Mg2TaN3 (C2/m), Al at the Mg position, Wyckoff 2d, x = 0, y = 0.5, z = 0.5
functional: r2SCAN with HSE06 band edges
E(1+/0) - E_VBM: 2.13 eV
E_CBM - E(1+/0): 0.00 eV

diopside (CaMgSi2O6), vacant Si site
functional: HSE
E(1-/2-) - E_VBM: 3.99 eV
E_CBM - E(1-/2-): 3.02 eV
E(2-/3-) - E_VBM: 4.03 eV
E_CBM - E(2-/3-): 2.98 eV
E(3-/4-) - E_VBM: 4.56 eV
E_CBM - E(3-/4-): 2.45 eV

periclase (MgO), Ti at the Mg position next to a vacant Mg site
functional: PBE0
E(2+/1+) - E_VBM: 0.43 eV
E(1+/0) - E_VBM: 0.80 eV
E(0/1-) - E_VBM: 4.35 eV
E(1-/2-) - E_VBM: 6.23 eV

MgHg2S3 (Imm2), Cr at the Mg position
functional: r2SCAN+rVV10 with HSE06 band edges
E(2+/1+) - E_VBM: 0.55 eV
E_CBM - E(2+/1+): 0.99 eV
E(1+/0) - E_VBM: 1.16 eV
E_CBM - E(1+/0): 0.38 eV